Simulation summary

According to r2SCAN, V₂RhAl₂ [#139] has an incompressibility of 179 GPa.
At the r²SCAN+rVV10, Reuss's bound, as under hydrostatic pressure level, InVO4 [Cmcm] shows an incompressibility of 80 GPa. Measurements on InVO4 (Cmcm) find a bulk modulus of 69 GPa (CrVO4-type).
At the PBEsol level, Ta₂Ti₂WRu₃ [#99] (2/2 SL) shows an incompressibility of 244 GPa.
According to MACE-MPA-0 (machine-learned potential), KCaBiI₆ [#149] has an incompressibility of 8 GPa.
At the r²SCAN+D4 level, Ta5Se2 [I4/mmm] shows an incompressibility of 81 GPa.
At the MACE-MPA-0 (machine-learned potential) level, In3Y4Fe2 [P2/m] shows an incompressibility of 57 GPa.
According to WC, YAgCuPb [F-43m] has an incompressibility of 88 GPa.
At the PBEsol level, RbMg₄PAs₂ [#123] shows an incompressibility of 29 GPa.
At the r2SCAN level, Y2Zn4GaAl3 [P-4m2] shows an incompressibility of 85 GPa.
According to SevenNet-l3i5 (machine-learned potential), Nb3Ru4Ge4 [Immm] (remark: doubtful: it relaxed to a cell whose proportions differ from the given one's by over 8%) has an incompressibility of 189 GPa.
At the r2SCAN level, Ba₂NiOsO₆ [#164] shows an incompressibility of 130 GPa.
According to r2SCAN, La₃Pt₂B₂N₃ [#139] has an incompressibility of 167 GPa.